At the r2SCAN level, Ca2MgGaN3 (space group Cm) (gap: HSE06, wavelength: 589, thickness: 500) shows a computed Kane energy EP of the lowest direct interband transition of 2.01 eV.